First-principles data

| Compound | Symmetry | Case | Theory | Remark | Result | experiment |
|---|---|---|---|---|---|---|
| RhMgSr | P4/nmm | - | r2SCAN | - | minimum Mg–Rh interatomic distance 2.71 Å; minimum Sr–Rh interatomic distance 3.19 Å | - |
| C2/m Al2O3(100) with a P6/mmm TaB2(10-11) overlayer | - | - | r2SCAN+rVV10 | this method failed a lab check: work of separation | interfacial work of separation 0.70 J m⁻² | - |
| InNi3 | Pm-3m | - | PBEsol+DMFT | - | maximum long-time d-shell magnetic moment in the paramagnetic phase 0.202 μB; highest instantaneous on-site magnetic moment of the d electrons 1.000 μB | - |
| Fe3MoTi4 | P4/mmm | - | r2SCAN | - | ωp 4.42 eV; rms electron group velocity at EF 4.56 ×10⁵ m/s; ρλ 12.1 ×10⁻¹⁶ Ω m²; minimum plasma energy ħω_p 2.86 eV; largest intraband plasma frequency 5.03 eV; figure of merit ρλ along the optimal transport axis 9.25 ×10⁻¹⁶ Ω m² | - |
| Ba4AsSe2 | Cmcm | - | MACE-MPA-0 (machine-learned potential) | - | formation energy -1.51 eV atom⁻¹ | - |
| ZnZr2Si2 | C2/m | - | r2SCAN | - | absorption cross section per unit volume of a small sphere in water from 400 to 700 nm 12 μm²/μm³; absorption cross section per unit volume of a small sphere in water from 700 to 1350 nm 4.9 μm²/μm³ | - |
| amorphous As34Se66 | - | - | a learned potential | - | volumetric mass density 4.241 g/cm^3; number density (ρN) 32.918 atoms/nm³; MCN 2.343 | - |
| Sn3FeMn2 | Cmmm | - | r2SCAN | - | ρ_calc 7.47 g/cm^3; energy above the lowest-energy combination of other phases 18 meV per atom; crystal binding energy relative to isolated atoms 3.50 eV atom⁻¹; total density of states (TDOS) at EF 0.38 per eV per atom | - |
| CrGaCu2O4 | P-3m1 | evaluated at temperature T = 300 K | r2SCAN+U | - | phonon thermal conductivity (κph) 40 W/m·K; isotopically pure lattice thermal conductivity 41 W/m·K; lattice contribution to the thermal conductivity with 100 nm grains 17 W/m·K; lattice thermal diffusivity 14 mm²/s; volumetric heat capacity at constant volume 2.88 MJ/(m³ K); anharmonic phonon linewidth as a percentage of phonon frequency (weighted by heat capacity) 1.1 | - |
| IrRuZrY | F-43m | 193Ir Mössbauer resonance | r2SCAN | - | chemical isomer shift of Ir relative to iridium metal 1.42 mm/s; Ir Mössbauer ΔEQ 0.00 mm/s | - |
| Ag2BaGeSe2S2 | C2 | - | r2SCAN+rVV10 | - | absolute value of eQV_zz/h at the sulfur nucleus 21.3 MHz; frequency of the uppermost S NQR line 11.4 MHz | - |
| mercury(II) hydroxide nitrate | P2_1/c | CB electrons | HSE06+SOC | - | thermoelectric power at 300 K and a carrier density of 1e+18 cm⁻³ -445 μV/K; thermoelectric power at 300 K and a carrier density of 1e+19 cm⁻³ -251 μV/K; thermoelectric power at 300 K and a carrier density of 1e+20 cm⁻³ -91 μV/K; thermoelectric power at 300 K and a carrier density of 1e+21 cm⁻³ -23 μV/K | - |
| LaCuZnAs2 | P3m1 | - | r2SCAN | - | minimum Zn–As interatomic distance 2.48 Å; minimum Cu–As interatomic distance 2.50 Å; minimum La–As interatomic distance 2.99 Å | - |
| Ge2P2S6 | P2_1/c | evaluated at temperature T = 600 K | r2SCAN | - | median speed of the phonons responsible for heat conduction along the easiest heat-flow direction 2.0 km/s; τ_median of heat carriers along the axis of largest κ 7.5 ps | - |
| 3C-silicon carbide | F-43m | P_Si-P_Si associate | HSE06 | - | binding energy of the complex (isolated defects minus complex) for p-type limit, EF = Ev -0.48 eV; binding energy of the complex (isolated defects minus complex) for EF = Ev + Eg/2 -0.48 eV; binding energy of the complex (isolated defects minus complex) for n-type limit, EF = Ec -0.48 eV; binding energy of the complex (isolated defects minus complex) for neutral defects -0.48 eV | - |
| zinc silicate | Pbca | - | an optimally tuned hybrid with spin-orbit coupling | - | calculated band gap 6.12 eV | Zn2SiO4 (willemite, R-3): band gap 5.4 eV |